Computed values

When Li2WO4 (R-3) is measured, the formation enthalpy is -1603 kJ/mol. When Li2WO4-IV (space group C2/c) is calculated with r²SCAN, the heat of formation is -2.42 eV atom⁻¹. In experiments on Tl2S (anti-CdI2 type), the formation enthalpy is -0.335 eV/atom. When carlinite (Tl2S) is calculated with revPBE+D3, the heat of formation is -0.36 eV atom⁻¹.